Calculated properties

| Formula | Symmetry | Functional | Unit cell volume (40 atoms) [Å³] |
|---|---|---|---|
| Cu₈Pb₃SrO₈ | P-1 | r²SCAN+U | 607.6 |